1. La4PtS7 in C2/m: r²SCAN energy above hull (E_hull) 113 meV per atom, E_coh 5.58 eV per atom, D(E_F) 0.20 per eV per atom, bare Sommerfeld coefficient 5.5 mJ/(mol K²), D_calc 5.41 g/cm³, heat of formation with spin-orbit effects included -2.072 eV per atom
2. YRh₄B₄ in P4₂/n: r²SCAN energy above hull (E_hull) 6 meV per atom, E_coh 6.28 eV per atom, D(E_F) 0.24 per eV per atom, bare Sommerfeld coefficient 5.22 mJ/(mol K²), D_calc 8.11 g/cm³ [lab value: YRh4B4 (CeCo4B4 type, P42/nmc): Sommerfeld coefficient = 21.96 mJ/(mol K²) (heat capacity)]
3. Sr2CuSn6 in Amm2: r²SCAN energy above hull (E_hull) 38 meV per atom, E_coh 3.38 eV per atom, D(E_F) 0.36 per eV per atom, bare Sommerfeld coefficient 7.65 mJ/(mol K²), D_calc 6.18 g/cm³, heat of formation with spin-orbit effects included -0.371 eV per atom
4. Th₂Al in I4/mcm: r²SCAN energy above hull (E_hull) 0.0 meV per atom, E_coh 5.41 eV per atom, D(E_F) 0.95 per eV per atom, bare Sommerfeld coefficient 6.69 mJ/(mol K²), D_calc 9.63 g/cm³, heat of formation with spin-orbit effects included -0.273 eV per atom [lab value: density = 9.63 g/cm³ (CuAl2 type (C16), calculated from measured cell, X-ray)]
5. Sc₅Sn₂Bi in I4/mcm: r²SCAN energy above hull (E_hull) 75 meV per atom, E_coh 4.28 eV per atom, D(E_F) 0.79 per eV per atom, bare Sommerfeld coefficient 14.80 mJ/(mol K²), D_calc 5.82 g/cm³, heat of formation with spin-orbit effects included -0.652 eV per atom
6. Sc₈Fe₂Au in C2/m: r²SCAN energy above hull (E_hull) 162 meV per atom, E_coh 4.17 eV per atom, D(E_F) 0.68 per eV per atom, bare Sommerfeld coefficient 17.7 mJ/(mol K²), D_calc 4.80 g/cm³, heat of formation with spin-orbit effects included -0.088 eV per atom
7. Sc₃Ir₂Co in Cmmm, (010)-oriented surface, 13.4 Å thick layer: PBEsol+DMFT coefficient of the T-linear term in the electronic heat capacity 16.926 mJ/(mol K²)
8. Gd₃Co₁₁B₄ in P6/mmm: r²SCAN energy above hull (E_hull) 35 meV per atom, E_coh 5.20 eV per atom, D(E_F) 0.60 per eV per atom, bare Sommerfeld coefficient 25.6 mJ/(mol K²), D_calc 9.01 g/cm³
9. LaY₂Co₄Ga₂ in C2/m, uniaxially strained by +1.5% along [001]: PBEsol+DMFT coefficient of the T-linear term in the electronic heat capacity 38.682 mJ/(mol K²)
10. VHfCN in I-4m2: PBEsol+DMFT coefficient of the T-linear term in the electronic heat capacity 6.084 mJ/(mol K²)
11. V₃Al₂C₂N₃ in R3m: PBEsol+DMFT coefficient of the T-linear term in the electronic heat capacity 15.31 mJ/(mol K²)
12. Sc₂TiAgN in P4/mmm: r²SCAN energy above hull (E_hull) 60 meV per atom, E_coh 5.02 eV per atom, D(E_F) 0.41 per eV per atom, bare Sommerfeld coefficient 4.85 mJ/(mol K²), D_calc 5.32 g/cm³
13. CaLa₆Mg₅ in Cmmm: r²SCAN energy above hull (E_hull) 26 meV per atom, E_coh 2.93 eV per atom, D(E_F) 1.02 per eV per atom, bare Sommerfeld coefficient 28.8 mJ/(mol K²), D_calc 4.21 g/cm³
14. ordered Mg₀.₅Zn₀.₅Se in Cm: r2SCAN+rVV10 C_V at 50 K 15.4 J/(mol K), C_V at 100 K 30.4 J/(mol K), C_V at 200 K 42.8 J/(mol K), C_V at 298 K 46.4 J/(mol K), C_V at 600 K 49.0 J/(mol K), C_V at 1000 K 49.6 J/(mol K)
15. Cu₇In₃-based alloy with site fractions of 11/28 Zn on the Cu sublattice and 6/12 Sb on the In sublattice: r²SCAN (remark: it fails the test of stability) volume change on formation from the elements -5.65 %, enthalpy of formation 0.0468 eV/atom, formation energy relative to competing phases 0.1811 eV/atom
16. amorphous Si66Mg34 oxide: r2SCAN+rVV10 (remark: a learned potential made the glass) phonon entropy S_ph (T = 300 K) 1.76 k_B per atom, ZPE 96.1 meV per atom